tetragonal TaTiV2Pd12 in I4/mmm | DFT-r2SCAN (remark: another spin order may be lower) | total spin moment per formula unit: 3.73 μB
cubic Hg27S26Cl in F-43m | DFT-HSE06 | total spin moment per formula unit: 0.00 μB
orthorhombic La3Zn4Al4 in Immm | DFT-r2SCAN | total spin moment per formula unit: 0.66 μB
triclinic C8H12Cl4N4O2V2 in P-1 | rVV10 | total spin moment per formula unit: 2.00 μB
K3Sr5Ge4Ta4O24 in P-6m2 | DFT-r2SCAN (remark: the magnetic order is undecided) | total spin moment per formula unit: 1.00 μB
monoclinic Rb7LiC48Cl8 in Pm | r²SCAN+rVV10 | total spin moment per formula unit: 0.00 μB
monoclinic bismuth oxide in C2/m | r²SCANh | total spin moment per formula unit: 0.00 μB
monoclinic Ra2LaOsO6 in Pc | DFT-r2SCAN | total spin moment per formula unit: 0.00 μB
rhombohedral Sm2Mn2Fe15 in R-3m | DFT-r2SCAN (remark: 4f moments left out) | total spin moment per formula unit: 44.80 μB
rhombohedral RbCrSe2 in R3m | HISS | total spin moment per formula unit: 3.0 μB
rhombohedral CrCo7As24 in R-3 | DFT-r2SCAN (remark: the magnetic order is undecided) | total spin moment per formula unit: 0.00 μB
cubic NpPd2Sb in Fm-3m | r²SCAN+rVV10 | total spin moment per formula unit: 0.00 μB
orthorhombic CoNiAs in Amm2 | DFT-r2SCAN | total spin moment per formula unit: 0.00 μB
cubic NbCo4Ag in F-43m | vdW-DF | total spin moment per formula unit: 4.03 μB
CoFe3 in P4/mmm | DFT-PBEsol | total spin moment per formula unit: 9.12 μB
rhombohedral LiLuO2 in R-3m | r²SCAN+rVV10 | total spin moment per formula unit: 0.00 μB